Calculated properties

the study of doping limits (r2SCAN, against HSE06's band edges) gives SrIn2O4 in Pnma a n-type doping limit below the conduction-band bottom of -0.51 eV, a p-type doping limit above the valence-band top of 0.86 eV and a lower doping limit of -0.51 eV.
the study of doping limits (r2SCAN, against HSE06's band edges) gives 3R-copper aluminum dioxide a n-type doping limit below the conduction-band bottom of 1.29 eV, a p-type doping limit above the valence-band top of -1.52 eV and a lower doping limit of -1.52 eV.
the study of doping limits (r2SCAN+rVV10, against HSE06's band edges) predicts that ordered Hg₀.₂Cd₀.₈S in R3m has a n-type doping limit below the conduction-band bottom of -0.40 eV, a p-type doping limit above the valence-band top of 0.14 eV and a higher doping limit of 0.14 eV.
the study of doping limits (r2SCAN+rVV10, against HSE06's band edges) predicts that Bi₆WO₁₂ in R3̄ has a n-type doping limit below the conduction-band bottom of 1.10 eV and a p-type doping limit above the valence-band top of 0.91 eV.
the study of doping limits (r2SCAN, against HSE06's band edges) gives chalcopyrite lithium gallium ditelluride a n-type doping limit below the conduction-band bottom of 0.85 eV, a p-type doping limit above the valence-band top of 0.18 eV and a lower doping limit of 0.18 eV.
the study of doping limits (r2SCAN, against HSE06's band edges) gives Li₂CdSiTe₄ in I4̄2m a n-type doping limit below the conduction-band bottom of 0.802 eV and a p-type doping limit above the valence-band top of 0.72 eV.
the study of doping limits (r2SCAN, against HSE06's band edges) predicts that beta-tantalum oxide nitride has a n-type doping limit below the conduction-band bottom of -0.29 eV and a p-type doping limit above the valence-band top of 2.07 eV.
the study of doping limits (r2SCAN, against HSE06's band edges) predicts that PrBi₂O₄Br in P4/mmm has a n-type doping limit below the conduction-band bottom of -0.34 eV and a p-type doping limit above the valence-band top of 0.86 eV.